{"formula": "B3AsO6", "sg": "C2/c, #15", "xc": "DFT-r2SCAN", "average partial charge on boron by Bader partitioning [e]": 2.45, "average partial charge on arsenic by Bader partitioning [e]": 1.94, "average partial charge on oxygen by Bader partitioning [e]": -1.55}
{"formula": "PuF5", "sg": "I4/m, #87", "xc": "r²SCAN+rVV10", "average partial charge on plutonium by Bader partitioning [e]": 2.96, "average partial charge on fluorine by Bader partitioning [e]": -0.59}
{"formula": "V3Rh4Ge", "sg": "P21", "xc": "DFT-r2SCAN", "average partial charge on vanadium by Bader partitioning [e]": 1.13, "average partial charge on rhodium by Bader partitioning [e]": -0.87, "average partial charge on germanium by Bader partitioning [e]": 0.10}
{"formula": "YSc2Zr3N6", "sg": "C2/m, #12", "xc": "DFT-r2SCAN", "average partial charge on yttrium by Bader partitioning [e]": 1.83, "average partial charge on scandium by Bader partitioning [e]": 1.79, "average partial charge on zirconium by Bader partitioning [e]": 2.09, "average partial charge on nitrogen by Bader partitioning [e]": -1.95}
{"formula": "Rh5IrPt2", "sg": "I4/mmm, #139", "xc": "DFT-r2SCAN", "average partial charge on rhodium by Bader partitioning [e]": 0.11, "average partial charge on iridium by Bader partitioning [e]": -0.12, "average partial charge on platinum by Bader partitioning [e]": -0.23}
{"formula": "PdIr2F9", "sg": "P321", "xc": "DFT-r2SCAN", "average partial charge on palladium by Bader partitioning [e]": 1.33, "average partial charge on iridium by Bader partitioning [e]": 2.02, "average partial charge on fluorine by Bader partitioning [e]": -0.60}
{"formula": "Y2IrGa", "sg": "P4/mmm, #123", "xc": "DFT-r2SCAN", "average partial charge on yttrium by Bader partitioning [e]": 1.61, "average partial charge on iridium by Bader partitioning [e]": -2.07, "average partial charge on gallium by Bader partitioning [e]": -1.16}
{"formula": "Ag3Zr2F14", "sg": "P-1, #2", "xc": "DFT-r2SCAN", "average partial charge on silver by Bader partitioning [e]": 1.34, "average partial charge on zirconium by Bader partitioning [e]": 2.89, "average partial charge on fluorine by Bader partitioning [e]": -0.70}
{"formula": "Pd9AuBi2", "sg": "P4/mmm", "xc": "DFT-r2SCAN", "average partial charge on palladium by Bader partitioning [e]": -0.14, "average partial charge on gold by Bader partitioning [e]": -0.20, "average partial charge on bismuth by Bader partitioning [e]": 0.72}
{"formula": "Ta5AlB2", "sg": "I4/mcm", "xc": "DFT-r2SCAN", "average partial charge on tantalum by Bader partitioning [e]": 0.65, "average partial charge on aluminum by Bader partitioning [e]": -0.33, "average partial charge on boron by Bader partitioning [e]": -1.46}
{"formula": "La5Zn2Sn5", "sg": "C2/m, #12", "xc": "DFT-r2SCAN", "average partial charge on lanthanum by Bader partitioning [e]": 1.38, "average partial charge on zinc by Bader partitioning [e]": -0.41, "average partial charge on tin by Bader partitioning [e]": -1.22}
{"formula": "Ca4Al6O12S", "sg": "I-43m, #217", "xc": "DFT-r2SCAN", "average partial charge on calcium by Bader partitioning [e]": 1.61, "average partial charge on aluminum by Bader partitioning [e]": 2.56, "average partial charge on oxygen by Bader partitioning [e]": -1.69, "average partial charge on sulfur by Bader partitioning [e]": -1.54}